Simulation summary

Mg3WO6 in R3, No. 146 by hybrid DFT (HSE06) => volume of the unit cell (hexagonal axes) 314.7 Å³, number of atoms in the cell 30
PbO2 in I41/amd, No. 141 by DFT (r2SCAN) => unit cell volume 192.1 Å³, number of formula units Z 4
Zn2W3O8 in P63mc, No. 186 by DFT (r2SCAN) => unit cell volume 288.3 Å³, number of formula units Z 2
In7PAs4Sb2 in R3m, No. 160 by DFT-PBEsol => cell volume V (hexagonal axes, 42 atoms) 1241 Å³, volume per atom 29.54 Å³
LiZrTa in P63/mmc by DFT (r2SCAN) => volume of the unit cell 108.6 Å³, number of atoms in the cell 6
wurtzite ZnTe in P63mc, No. 186 by DFT-PBE => unit cell volume (Z = 2) 118.3 Å³
SrAl2Te4 in Cccm, No. 66 by DFT-PBEsol => unit cell volume 899.5 Å³, number of formula units Z 4
InGa3As3Sb in R3m, No. 160 by MACE-MPA-0 (machine-learned potential) => unit cell volume (hexagonal axes, 24 atoms) 641.6 Å³